LaRh₂Zn₄ [P4₂/mnm]
functional: r2SCAN meta-GGA
elastic constant C11: 129 GPa
elastic constant C12: 95.5 GPa
elastic constant C13: 106 GPa
elastic constant C33: 147 GPa
elastic constant C44: 30.2 GPa
elastic constant C66: 40.2 GPa

C2H7N3S2 [P-1], at 3 GPa
functional: r2SCAN+rVV10
volume per atom: 8.6 Å^3/atom